compound, space group, functional, result
C15H17F2NO2, #4, r2SCAN+rVV10, carbon 2p occupation number per atom 2.7; occupied C 2p band center relative to the valence band maximum -5.62 eV; hydrogen 1s occupation number per atom 0.7; occupied H 1s band center relative to the valence band maximum -5.86 eV; oxygen 2p occupation number per atom 4.6; occupied O 2p band center relative to the valence band maximum -4.22 eV
Fe2Co2Al7, #12, DFT (r2SCAN), iron 3d occupation number per atom 6.9; centre of gravity of the occupied Fe 3d states with respect to the Fermi energy -2.50 eV; cobalt 3d occupation number per atom 8.0; centre of gravity of the occupied Co 3d states with respect to the Fermi energy -2.06 eV; aluminum 3p occupation number per atom 2.3; centre of gravity of the occupied Al 3p states with respect to the Fermi energy -4.21 eV
ErMnSn2, #55, DFT (r2SCAN), tin 5p occupation number per atom 3.0; centre of gravity of the occupied Sn 5p states with respect to the Fermi energy -2.79 eV
Dy2Rh3Ge5, #72, DFT (r2SCAN), germanium 4p occupation number per atom 2.7; centre of gravity of the occupied Ge 4p states with respect to the Fermi energy -3.73 eV
Rb3K2AgI6, C2/m, r2SCAN+rVV10, iodine 5p occupation number per atom 5.7; occupied I 5p band center relative to the valence band maximum -1.08 eV
EuSn3, Pm-3m, DFT (r2SCAN), europium 5d occupation number per atom 2.1; centre of gravity of the occupied Eu 5d states with respect to the Fermi energy -3.40 eV; europium 4f occupation number per atom 6.8; centre of gravity of the occupied Eu 4f states with respect to the Fermi energy -0.62 eV; tin 5s occupation number per atom 1.5; centre of gravity of the occupied Sn 5s states with respect to the Fermi energy -6.99 eV
Mg3MnRh4, #47, DFT (r2SCAN), manganese 3d occupation number per atom 5.5; centre of gravity of the occupied Mn 3d states with respect to the Fermi energy -2.70 eV; rhodium 4d occupation number per atom 8.7; centre of gravity of the occupied Rh 4d states with respect to the Fermi energy -2.01 eV
Ba3Ge6O9N4, #143, DFT (r2SCAN), oxygen 2p occupation number per atom 5.1; occupied O 2p band center relative to the valence band maximum -2.00 eV; nitrogen 2p occupation number per atom 4.4; occupied N 2p band center relative to the valence band maximum -2.82 eV